DFT results

Calculations on tetragonal NaMn2SbSe (space group P4mm) with HSE06 yield a theoretical band gap of 1.31 eV.
Calculations on trigonal Ba2BN2H3 (space group P3m1) with r2SCAN yield a density ρ of 3.49 g cm⁻³, a formation energy with respect to competing phases of 197 meV per atom and an E_coh per atom of 4.05 eV atom⁻¹.